DFT results

[r2SCAN+D3(BJ)] HfSSe (space group P2/m): cell volume V (6 atoms) = 142.3 Å³
[PBE+D3] Bi6TeSe5 (space group P3m1): volume of the conventional unit cell = 369.8 Å³, number of atoms in the cell = 12
[DFT-LDA] InAl2NSb2 (space group Cm): unit cell volume = 262.0 Å³, number of atoms in the cell = 12
[rev-vdW-DF2] Bi2TiO5 (space group I4mm): unit-cell volume = 276.0 Å³, number of formula units Z = 2
[r2SCAN meta-GGA] Ba2HfIrO6 (space group Cmmm): volume of the conventional unit cell (Z = 2) = 279.6 Å³
[HSE06 hybrid DFT] CsVOBr4 (space group C2): unit cell volume = 489.5 Å³, number of atoms in the cell = 14, volume per atom = 34.96 Å³
[r2SCAN meta-GGA] LuRh3B2 (space group P6/mmm): conventional cell volume (6 atoms) = 77.19 Å³
[r2SCAN+U] Sr3Co2O6 (space group C2/c): conventional cell volume = 556.2 Å³, number of formula units Z = 4
[r2SCAN meta-GGA] Sr2BiVO6 (space group Cmc2_1): cell volume (Z = 4) = 661.6 Å³
[r2SCAN meta-GGA] Zr3SnO7 (space group P21): unit cell volume = 324.5 Å³, number of formula units Z = 2
[r2SCAN+rVV10] C12H8BrFO (space group Cc): volume of the unit cell (92 atoms) = 984.4 Å³, volume per atom = 10.70 Å³
[r2SCAN meta-GGA] Ti7Sn4 (space group R-3m): conventional cell volume (hexagonal axes) = 624.9 Å³, number of formula units Z = 3
[DFT (PBEsol)] Sc5Se4S (space group Immm): cell volume V = 382.3 Å³, number of formula units Z = 2
[optB88-vdW] Zr2TiSn (space group P4/mmm): volume of the conventional unit cell = 82.97 Å³, number of formula units Z = 1
[r2SCAN+rVV10] Pb3SSe2 (space group C2/m): cell volume V = 336.4 Å³, number of formula units Z = 2
[r2SCAN meta-GGA] CaY2ZrO6 (space group R3): unit cell volume (hexagonal axes, 30 atoms) = 418.8 Å³
[MACE-MPA-0 (machine-learned potential)] CdHgO2 (space group C2/m): cell volume V = 138.5 Å³, number of atoms in the cell = 8
[r2SCAN meta-GGA] Zr2TaMoC4 (space group P2/m): unit cell volume = 94.23 Å³, number of formula units Z = 1, volume per atom = 11.78 Å³
[r2SCAN+rVV10] rock-salt tin selenide (space group Fm-3m): unit cell volume (8 atoms) = 213.5 Å³
[SCAN] Pt2Al3 (space group P-3m1): unit cell volume (5 atoms) = 77.90 Å³
[r2SCAN meta-GGA] lithium arsenate (space group I-42m): volume of the conventional unit cell = 165.6 Å³, number of formula units Z = 2
[r2SCAN+rVV10] AgTeSe4 (space group P2/c): unit cell volume (Z = 2) = 324.2 Å³, volume per atom = 27.02 Å³
[rigid-ion Morse (force field)] TiZrO4 (space group Cmmm): cell volume = 139.4 Å³, number of formula units Z = 2
[HSEsol] β-silver tetraiodomercurate: unit cell volume = 515.3 Å³, number of formula units Z = 2, volume per atom = 36.81 Å³
[r2SCAN+U] Rb2LiCoF6 (space group R-3m): volume of the unit cell (hexagonal axes) = 843.0 Å³, number of atoms in the cell = 60
[PET-OMAD-S+D3(BJ) (machine-learned potential)] KLi2P (space group Pmmn): volume of the conventional unit cell = 157.1 Å³, number of atoms in the cell = 8
[HSE06 hybrid DFT] Au2Pb3 (space group P6_3/mmc): volume of the unit cell (Z = 2) = 270.7 Å³
[rev-vdW-DF2] HfTiNbN3 (space group I4mm): unit cell volume = 128.3 Å³, number of formula units Z = 2
[DFT (PBEsol)] Ge4SSe2Te (space group Cm): cell volume V = 358.0 Å³, number of atoms in the cell = 16, volume per atom = 22.38 Å³
[DFT (PBEsol)] Au4CoSn2S7 (space group C2) (remark: not the ground state): volume of the conventional unit cell (28 atoms) = 640.8 Å³
[DFT (PBEsol)] CsSrCaO6Cl (space group R3): conventional cell volume (hexagonal axes) = 455.7 Å³, number of formula units Z = 3
[DFT-LDA] CdZnS2 (space group Ima2): volume of the unit cell = 686.0 Å³, number of atoms in the cell = 32